Simulation summary

Within hybrid DFT (HSE06), Cu2BeSiSe2S2 (Pc) is found to have a valence-band Nv*K* at the HSE06 level of 1.1, a mh* in the lightest direction (HSE06) of 0.48 m_0, a HSE06 hole effective mass along the heaviest direction of 1.91 m_0, a min[E_VB1(k) − E_VB2(k)] for the top two valence bands near the VBM (HSE06) of 0.06 eV, an assured hole Fermi surface complexity factor (HSE06) of 1.1 and an assured m*_DOS,h (HSE06) of 0.98 m_0.
Within DFT (r2SCAN), MgAg2Zn2 (P4/mbm) is found to have an electric field gradient Vzz at Mg of 0.30 ×10²¹ V/m², a (Vxx − Vyy)/Vzz at the Mg site of 0.00, a magnitude of the Mg quadrupole coupling constant of 1.43 MHz, a highest NQR transition frequency for Mg of 0.429 MHz, an electric field gradient Vzz at Ag of -4.05 ×10²¹ V/m² and a (Vxx − Vyy)/Vzz at the Ag site of 0.96.
RhAuIn2 (P4/mmm) was studied in hybrid DFT (HSE06), where its calculated band-gap energy equals 0.00 eV.
Within DFT (r2SCAN), Ba3Ca3Mo2N8 (P2_12_12_1) is found to have a bulk modulus B of 68 GPa.
La2Ag3ZnGa4 (P-4m2) was studied in DFT (r2SCAN), where its absorption cross section per unit volume of a small sphere in water from 400 to 700 nm equals 21 μm²/μm³ and its absorption cross section per unit volume of a small sphere in water from 700 to 1350 nm equals 6.2 μm²/μm³.
MnNb3Se8 (R3m) was studied in r2SCAN+rVV10, where its magnetic moment equals 0.00 μB/atom.
ZrTi4N (C2/c) was studied in DFT (r2SCAN), where its formation energy from the elements equals -0.68 eV/atom.
Ga3V8Mo4S24 (P1) was studied in r2SCAN shifted to the HSE06 gap, where its zero-frequency electronic refractive index equals 3.29, its high-frequency dielectric constant equals 10.8, its index of refraction at 589 nm equals 3.88, its double refraction at long wavelengths equals 0.078, its Δn at 589 nm equals 0.412 and its energy at which direct absorption first reaches 1 per micrometre equals 1.27 eV.
Within DFT (r2SCAN), Zr2CoGa2 (C2/m) is found to have a Zr 4d PDOS per atom integrated over occupied states of 3.0, a band center ε_4d − EF of occupied Zr states of -1.87 eV, a Co 3d PDOS per atom integrated over occupied states of 7.8, a band center ε_3d − EF of occupied Co states of -1.93 eV, a Ga 4s PDOS per atom integrated over occupied states of 1.1 and a band center ε_4s − EF of occupied Ga states of -6.73 eV.
Within DFT (r2SCAN), CuInSeS (Cc) is found to have a u_rms(Se) along a at 298 K of 0.103 Å, a u_rms(Se) along b at 298 K of 0.100 Å, a Se c-axis RMS displacement at 298 K of 0.102 Å, a u_rms(S) along a at 298 K of 0.104 Å, a u_rms(S) along b at 298 K of 0.101 Å and a S c-axis RMS displacement at 298 K of 0.104 Å.
LiTlSe2 (I-42d) was studied in r2SCAN+rVV10, where its energy above hull (E_hull) equals 0.0 meV/atom, its cohesive energy equals 3.06 eV/atom, its D_calc equals 5.73 g cm⁻³ and its energy of formation including the spin-orbit interaction equals -0.715 eV/atom.
VNi9In2 (P4/mmm) was studied in DFT (r2SCAN), where its unscreened Drude plasma frequency ħω_p equals 2.51 eV, its lowest principal unscreened plasma frequency equals 2.15 eV, its lowest plasmon energy equals 12.88 eV, its localised surface plasmon Q factor (−ε1/ε2) for 633 nm light equals 0.42, its total solar absorptance of an opaque surface equals 32 % and its daylight transmission at 10 nm thickness equals 17 %.
Within DFT (r2SCAN), HoRuSi (Pnma) is found to have a SC gap with 4f magnetism ignored of 0.30 meV, a spread in the superconducting gap Δ (no 4f moments) of 29 %, a λL (no 4f moments) of 82 nm, a coherence length ξ neglecting 4f moments of 120 nm, a phonon-enhanced Sommerfeld coefficient of 8.5 mJ/(K² mol of formula units) and a N(EF) for both spins of 0.77 per eV per atom.
Au7In2Ge2 (C2/m) was studied in DFT (r2SCAN), where its calculated band gap with SOC equals 0.00 eV.
Conduction electrons in Ga2Te2Se (Cc) was studied in HSE06 + SOC, where its thermoelectric power at 600 K and a carrier density of 1e+18 cm⁻³ equals -557 uV/K, its thermoelectric power at 600 K and a carrier density of 1e+19 cm⁻³ equals -367 uV/K, its thermoelectric power at 600 K and a carrier density of 1e+20 cm⁻³ equals -220 uV/K and its thermoelectric power at 600 K and a carrier density of 1e+21 cm⁻³ equals -111 uV/K.
Within DFT (r2SCAN), Sc2RuC2 (P4/mbm) is found to have a R at λ = 450 nm of 46 %, a R at λ = 550 nm of 49 %, a R at λ = 633 nm of 52 % and a R at λ = 650 nm of 52 %.
Within r2SCAN+rVV10, Rb2LaUTe4 (P2/m) is found to have an effective density of states at the valence band edge at room temperature of 1.3e+20 cm^-3, a ΔE to next VB (same spin) of 0.04 eV and an energy offset to the valence-band maximum of the other spin channel of 1.50 eV.
BaCaNi2Si2 (P4mm) was studied in OFR2, where its density of states within about 0.2 eV of the Fermi energy equals 0.656 states/eV per atom.
The (021) surface of Ni2PdP (Cmcm) (no spin) was studied in DFT (r2SCAN), where its surface energy per unit area equals 1.66 J/m2.
AgInGeSe4 (I-4) (300 K) was studied in r2SCAN+rVV10, where its a-axis lattice thermal conductivity of a single 100 nm grain equals 0.94 W/(m K), its lattice contribution to the thermal conductivity along b within one grain of size 100 nm equals 0.94 W/(m K) and its c-axis lattice thermal conductivity of a single 100 nm grain equals 1.2 W/(m K).
Al on Hf's site next to Sr on Hf's site in HfO2 (Pca21) was studied in hybrid DFT (HSE06) (remark: the host may rearrange around Al_Hf–Sr_Hf(0)), where its metastable (1+/0) level relative to the valence band maximum equals 0.44 eV and its metastable (1+/0) level's depth below the conduction band minimum equals 5.64 eV.
Within r2SCAN+rVV10, CaZn3Ge2 (C2/m) is found to have a density of states within about 0.4 eV of the Fermi energy of 0.204 states/eV per atom.
An Al vacancy defect complexed with a Ga-for-Al substitution in θ-alumina (C2/m) was studied in hybrid DFT (HSE06) (remark: shallow levels aren't counted), where its most positive stable charge state equals 1 e.
Within DFT (r2SCAN), NaZnSiO3(OH) (P2_12_12_1) is found to have an average volume of sodium atoms by Bader partitioning of 9.3 Å^3, an average volume of zinc atoms by Bader partitioning of 11.0 Å^3, an average volume of hydrogen atoms by Bader partitioning of 1.3 Å^3, an average volume of silicon atoms by Bader partitioning of 2.8 Å^3 and an average volume of oxygen atoms by Bader partitioning of 16.9 Å^3.